Simulation summary

Within r²SCAN, CaIr₂Ga₅ (space group Immm, No. 71) is found to have a maximum ρλ over the transport axes of 21.5 ×10⁻¹⁶ Ω m².

Cs₂NaAu₂ (space group C2/c, No. 15) was studied in r²SCAN, where its maximum ρλ over the transport axes equals 73.2 ×10⁻¹⁶ Ω m².

Within r²SCAN, LaAu₄Ga (space group Cmcm, No. 63) is found to have a maximum ρλ over the transport axes of 27.9 ×10⁻¹⁶ Ω m².

1T-NiTe₂ (space group P-3m1, No. 164) was studied in r²SCAN+rVV10, where its maximum ρλ over the transport axes equals 14.2 ×10⁻¹⁶ Ω m².

Mg₆GaSi (space group Amm2, No. 38) was studied in r²SCAN, where its maximum ρλ over the transport axes equals 15.9 ×10⁻¹⁶ Ω m².

Hf2GaSi (space group P21/m) was studied in r²SCAN, where its maximum ρλ over the transport axes equals 31.2 ×10⁻¹⁶ Ω m².

SrCaPd (space group P2₁/c, No. 14) was studied in r²SCAN, where its maximum ρλ over the transport axes equals 38.2 ×10⁻¹⁶ Ω m².

Within r²SCAN+rVV10, MnAuTe₂ (space group P2₁/m, No. 11) is found to have a maximum ρλ over the transport axes of 963 ×10⁻¹⁶ Ω m².

MgNi₅As₃ (space group Cmcm, No. 63) was studied in r²SCAN, where its maximum ρλ over the transport axes equals 28.8 ×10⁻¹⁶ Ω m².

Within r²SCAN, CoIr₈ (space group I4/mmm, No. 139) is found to have a maximum ρλ over the transport axes of 9.28 ×10⁻¹⁶ Ω m².

Mn3ZnGa2 (space group P4/mmm) was studied in r²SCAN, where its maximum ρλ over the transport axes equals 17.2 ×10⁻¹⁶ Ω m² and its charge-current spin polarization Pj equals 21 %.

Y₃Au₂Ga₄ (space group C2/m, No. 12) was studied in r²SCAN, where its maximum ρλ over the transport axes equals 38.4 ×10⁻¹⁶ Ω m².

Ca₃RhIn₃Sn₂ (space group P-62m, No. 189) was studied in r²SCAN, where its maximum ρλ over the transport axes equals 20.5 ×10⁻¹⁶ Ω m².

V₆GaAl₂ (space group P-1, No. 2) was studied in r²SCAN, where its maximum ρλ over the transport axes equals 24.9 ×10⁻¹⁶ Ω m².

Sc₆AuP₂Se₃ (space group C2/m, No. 12) was studied in r²SCAN, where its maximum ρλ over the transport axes equals 35.7 ×10⁻¹⁶ Ω m².

Within r²SCAN+rVV10, SrMgN (space group Cmcm) is found to have a maximum ρλ over the transport axes of 329 ×10⁻¹⁶ Ω m².